| formula | space group | functional | remark | ΔE_f [eV/atom] |
|---|---|---|---|---|
| AgV8 | No. 139 | PET-MAD-S 1.6 (machine-learned potential) | - | 0.06 |
| Cs2Sb | No. 62 | MS2 | - | -0.46 |
| Zr3Cu3SiGe2 | P-62m | DFT (PBEsol) | - | -0.63 |
| Nb6VAl | Pm-3 | r2SCAN meta-GGA | - | -0.12 |
| AgPt2Mg3Y3 | No. 189 | r2SCAN meta-GGA | - | -0.76 |
| InAg8Mg2 | No. 44 | r2SCAN meta-GGA | - | -0.07 |
| Ni4MgCa | No. 216 | HSE06 hybrid DFT | doubtful: a missing or small moment may come from starting with too little spin, or none | -0.07 |
| CuAgBr4 | No. 15 | r2SCAN+rVV10 | - | -0.35 |
| Cr8N | P42/mnm | HSE06 hybrid DFT | - | 0.87 |
| Pd2Rh3Fe3 | No. 71 | r2SCAN meta-GGA | - | -0.14 |
| Cs2LiRhBr6 | P-3m1 | r2SCAN+rVV10 | - | -1.45 |
| Cu4KAsS4 | No. 4 | revTPSS | - | -0.30 |
| MnGe2Te4 | No. 166 | r2SCAN meta-GGA | - | -0.20 |
| CuAuPt2 | No. 123 | DFT-LDA | - | -0.01 |
| VCsF6 | No. 166 | r2SCAN meta-GGA | - | -3.10 |
| NiCo2Mo | No. 139 | RPA@r2SCAN | doubtful: it includes the strain energy of another functional's geometry | 0.07 |
| Lu3Y2LaN6 | No. 12 | r2SCAN meta-GGA | - | -1.89 |
| ZnAgPSO3 | No. 1 | HSE06 hybrid DFT | - | -1.48 |
| Hf2Ni5Ir | Pbam | r2SCAN meta-GGA | - | -0.55 |
| In3RbI4 | No. 65 | HSE06 hybrid DFT | - | -0.84 |
| Li5PO5 | No. 12 | MACE-MPA-0 (machine-learned potential) | - | -2.08 |
| SrLaTa2O3N3 | P1 | r2SCAN meta-GGA | - | -2.42 |
| Hf8GeTe7Se32 | No. 12 | DFT-LDA | - | -0.64 |
| CuW2O6 | P4/mmm | r2SCAN meta-GGA | - | -1.83 |
| In4Na4Po3Te | No. 8 | PET-MAD-S 1.6 (machine-learned potential) | - | -0.64 |
| CaY2Sc | P4/mmm | r2SCAN meta-GGA | - | 0.07 |
| Ga4Bi3As | R3m | r2SCAN+rVV10 | - | -0.05 |
| Pt6Pd2Ru | No. 71 | r2SCAN meta-GGA | doubtful | 0.02 |
| Fe2CoRh8 | C2/m | r2SCAN meta-GGA | - | -0.04 |
| AlBiO3 | No. 8 | HSE06 hybrid DFT | - | -2.09 |
| CdLu3N | No. 221 | r2SCAN meta-GGA | - | -1.00 |
| HgMgGe2As3P | No. 1 | HSE06 hybrid DFT | - | -0.20 |